First-principles data

Formula & Symmetry & Method & Result \\
\hline
cubic Ag$_3$Sn$_2$Si$_3$P$_6$ & No. 217 & r²SCAN+rVV10 & volume of the conventional unit cell 1113 Å³; number of formula units Z 4; volume per atom 19.88 Å³ \\
monoclinic Y$_5$Si$_4$ & No. 14 & DFT-r2SCAN & unit-cell volume (Z = 4) 846.7 Å³ \\
rhombohedral Na$_3$Sn$_2$ClF$_6$ & No. 167 & DFT-PBEsol & cell volume (hexagonal axes) 1218 Å³; number of atoms in the cell 72 \\
orthorhombic Cs$_2$CdSn$_3$Se$_8$ & No. 19 & rev-vdW-DF2 & volume of the unit cell (Z = 4) 1874 Å³; volume per atom 33.47 Å³ \\
tetragonal Rb$_2$NaCaBiSe & No. 129 & r²SCAN+rVV10 & cell volume V (12 atoms) 436.9 Å³; volume per atom 36.41 Å³ \\
orthorhombic ordered Hf$_{0.5}$Ti$_{0.5}$O$_2$ & No. 18 & DFT-r2SCAN & unit cell volume 134.3 Å³; number of atoms in the cell 12 \\
CoCl2 & Fd-3m & r²SCAN+rVV10 & conventional cell volume 980.6 Å³; number of atoms in the cell 48 \\
hcp Au & - & DFT-r2SCAN & unit cell volume (2 atoms) 35.21 Å³ \\
tetragonal SrMg$_3$Hg & No. 129 & DFT-PBEsol & unit-cell volume 261.2 Å³; number of atoms in the cell 10; volume per atom 26.12 Å³ \\
trigonal CsTlAg$_2$Se$_2$ & No. 164 & r²SCAN+rVV10 & unit cell volume (6 atoms) 170.2 Å³; volume per atom 28.37 Å³ \\
MgIn2GeO6 & P-6m2 & MACE-MPA-0 (machine-learned potential) & unit-cell volume 123.2 Å³; number of atoms in the cell 10 \\
hexagonal WC & P-6m2 & HSEsol & unit cell volume (Z = 1) 20.30 Å³ \\
monoclinic Ag$_5$Ge$_2$Te$_7$ & No. 5 & r²SCAN+rVV10 & cell volume (28 atoms) 854.8 Å³; volume per atom 30.53 Å³ \\
HfNi & P4/nmm & r²SCAN+rVV10 & unit cell volume (Z = 2) 63.36 Å³ \\
NaCl-type LaP & - & PET-OMAD-S (machine-learned potential) & conventional cell volume 215.4 Å³; number of atoms in the cell 8 \\
B4 MgO & - & r²SCAN+D3(BJ) & cell volume (4 atoms) 46.22 Å³ \\
zinc-blende BSb & - & RPBE & unit cell volume 149.7 Å³; number of formula units Z 4 \\
orthorhombic Sr$_3$Au$_4$Ge$_4$ & No. 71 & DFT-r2SCAN & unit cell volume 517.7 Å³; number of formula units Z 2 \\
montroydite (HgO) & Pnma & r²SCAN+D3(BJ) & unit cell volume 129.8 Å³; number of atoms in the cell 8; volume per atom 16.22 Å³ \\
monoclinic Mn$_2$Co$_8$Al$_5$In & No. 10 & DFT-PBEsol & cell volume V 186.5 Å³; number of formula units Z 1 \\
fluorite-type SnO$_2$ & - & rigid-ion Morse (force field) & volume of the conventional unit cell (12 atoms) 130.5 Å³; volume per atom 10.87 Å³ \\
TiPtO4 & I41md & DFT-PBEsol & cell volume V (Z = 4) 255.0 Å³; volume per atom 10.62 Å³ \\
NH6AsO4 & I-42d & r²SCAN+D3 & unit-cell volume 438.7 Å³; number of atoms in the cell 48; volume per atom 9.140 Å³ \\
tetragonal Ti$_6$MoPd & No. 139 & DFT-r2SCAN & unit cell volume 262.9 Å³; number of atoms in the cell 16; volume per atom 16.43 Å³ \\